{"formula": "orthorhombic chromium(VI) oxide (CrO3)", "sg": "Pnma", "xc": "r²SCAN+rVV10", "ΔE_f [eV per atom]": -1.62, "observed": "CrO3 (Ama2): formation enthalpy -578 kJ/mol (298 K)"}
{"formula": "tetragonal Pb2CdSnTe4", "sg": "P4mm", "case": "(110) in-plane biaxial strain of -2.4%, no out-of-plane cell relaxation", "xc": "DFT-PBEsol", "frequency of the lowest Γ-point optical mode (negative values denote imaginary frequencies) [cm^-1]": -30.28}
{"formula": "SnO monolayer on a Ga (010) electrode", "xc": "r²SCAN+rVV10", "W_ad (unrelaxed) [J/m^2]": 0.897, "interface distance d [Å]": 2.42, "contact work function [eV]": 4.87, "vacuum level shift on adding the 2D layer [eV]": -1.03}
{"formula": "amorphous Sb37Ge31Te27Se5", "xc": "r²SCAN+rVV10", "remark": "a learned potential made the glass; this method failed its lab check; its conductivities tend to be low", "thermal conductivity at 300 K from Allen-Feldman theory [W/m·K]": 0.160, "α(300 K) [mm²/s]": 0.123}
{"formula": "monoclinic Sc2Zr", "sg": "C2/c", "xc": "DFT-r2SCAN", "elastic stiffness constant C44 [GPa]": 34.1, "elastic stiffness constant C55 [GPa]": 34.3, "elastic stiffness constant C66 [GPa]": 38.4, "elastic stiffness constant C15 [GPa]": 1.6, "elastic stiffness constant C25 [GPa]": -0.8, "elastic stiffness constant C35 [GPa]": 2.6}
{"formula": "tetragonal Ba2ScO4(101) slab", "sg": "I4/mmm", "case": "outermost layer O, subsurface Ba", "xc": "DFT-r2SCAN", "E_vac − E_F [eV]": 4.49}
{"formula": "tetragonal Ba2MgPd3Sn4", "sg": "P-4m2", "xc": "DFT-r2SCAN", "atomic volume [Å3/atom]": 25.4}
{"formula": "cubic Ba2AuAs", "sg": "Fm-3m", "case": "electron transport", "xc": "HSE06 + spin-orbit coupling", "S at carrier concentration 1e+18 cm⁻³ and T = 300 K [uV/K]": -460, "S at carrier concentration 1e+19 cm⁻³ and T = 300 K [uV/K]": -265, "S at carrier concentration 1e+20 cm⁻³ and T = 300 K [uV/K]": -100, "S at carrier concentration 1e+21 cm⁻³ and T = 300 K [uV/K]": -28}